formula; space group; case; functional; remark; result
ZrEuF₇; P2₁, no. 4; -; r2SCAN shifted to the HSE06 gap; -; "direct absorption edge (α = 1 μm⁻¹) 5.12 eV; computed absorption onset relative to the band gap 0.01 eV; direct absorption edge (α = 10 μm⁻¹) 11.10 eV; optical absorption coefficient for vertical transitions at a wavelength of 589 nm 0.00 per μm; ideal PCE at 0.5 μm absorber thickness (direct transitions only) 0.0 %"
Tl4InBr5; I4/m; -; r²SCAN; -; average volume per atom 37 A^3/atom
OsScP; R3, no. 146; -; r²SCAN; -; magnetic moment per atom 0.0 μ_B/atom
B3 beryllium sulfide; -; +1% [001] uniaxial strain; r²SCAN; -; minimum optical phonon frequency ω_min at the Γ point (imaginary modes negative) 551.7 cm-1
bismuth zinc titanate; Cm, no. 8; -; r2SCAN+SOC; -; thermopower S (undoped, T = 900 K) -276 μV/K
Cr5Mn; C2/m; -; MEAM (force field); -; average volume per atom 12 A^3/atom
AlNiGe; F4̄3m, no. 216; +0.8% [110] uniaxial strain; HSE06; -; average volume per atom 15 A^3/atom
FeSi4P4; P1; -; strained cells' levels (r2SCAN, without spin-orbit coupling); -; deformation potential constant for holes 1.5 eV
C15H13BrO3S; P21; -; r2SCAN+rVV10; -; computed minimum direct band gap 1.85 eV
copper zinc silicon sulfide; I4̄2m, no. 121; -; r2SCAN+rVV10; -; formation energy per atom -0.7 eV atom⁻¹
MoNbO4; P-421m; -; vdW-DF2; -; formation energy per atom -2.6 eV atom⁻¹
ZnPtTaLi; F4̄3m, no. 216; -; PBEsol; -; "hole effective mass (harmonic mean over directions) 0.309 mₑ; polycrystalline shear modulus in the Voigt-Reuss-Hill approximation 79.19 GPa; Hill-averaged Young's modulus 206.3 GPa; elastic constant C11 223.2 GPa; elastic constant C12 149.9 GPa"
C₆HBr₂N₃O₆; C2, no. 5; -; rVV10; doubtful; electron effective mass 4.05 mₑ
Li₃CoB₂O₆; P1̄, no. 2; -; r2SCAN+U; -; average volume per atom 10 A^3/atom
Pb4I3Br5; P3m1; -; r2SCAN+rVV10; -; "avg. Bader charge (Pb) 1.12 e; avg. Bader charge (I) -0.49 e; avg. Bader charge (Br) -0.60 e"
IrCo₂Hf₃; Cmmm, no. 65; -; r²SCAN; -; "ε′(633 nm) 7.1; absorptive part ε2 of the complex permittivity for 633 nm light 14"
ZnPt₂ScBa; I4̄m2, no. 119; -; r²SCAN; -; "imaginary part of the interband dielectric function at 0.5 eV 49; imaginary part of the interband dielectric function at 0.75 eV 39; imaginary part of the interband dielectric function at 1 eV 33; imaginary part of the interband dielectric function at 1.25 eV 22; imaginary part of the interband dielectric function at 1.5 eV 18; imaginary part of the interband dielectric function at 2 eV 12"
(110)-oriented ZrScMg surface; I4mm, no. 107; 11.3 Å thick; PET-OMat-S (machine-learned potential); -; surface energy 1.2 J m-2
SmTlSiSe₄; P2₁/m, no. 11; -; r2SCAN+rVV10; 4f levels left out; "formation energy relative to the convex hull 0.0 meV per atom; density 6.06 g/cm^3; E_form (SOC) -1.141 eV atom⁻¹"
YTi2Zn9; R-3m; -; r²SCAN; -; "avg. Bader vol. (Y) 15.9 Å^3; avg. Bader vol. (Ti) 13.2 Å^3; avg. Bader vol. (Zn) 16.1 Å^3"
SnGeTe2; Pm; at 300 K; r2SCAN+rVV10; -; "phonon thermal conductivity 2.4 W/(m·K); monoisotopic lattice thermal conductivity 2.5 W/(m·K); lattice thermal conductivity at a grain size of 100 nm 2.1 W/(m·K); lattice thermal diffusivity 1.8 mm²/s; CV 1.35 MJ/(m³ K); heat-capacity-weighted relative anharmonic linewidth (% of phonon frequency) 2.4"
C₂H₆Zn; P2₁/c, no. 14; under 1.5 GPa pressure; HSE06+D3; -; computed energy gap 5.4 eV
Ag₃Sn(001)/Si(100) interface; -; -; r2SCAN+rVV10; -; "minimum interfacial distance 2.58 Å; dipole-induced potential shift at the interface -0.457 eV"
aluminum monoselenide; R3̄m, no. 166; -; PBEsol+D3; without LO-TO splitting; highest Γ-point phonon frequency 464 cm-1